{"formula": "TeO3", "sg": "R-3c", "xc": "r2SCAN", "static dielectric constant": 12.7}
{"formula": "LiY₃SiSe₇", "sg": "No. 173", "xc": "r2SCAN+rVV10", "static dielectric constant": 16.2}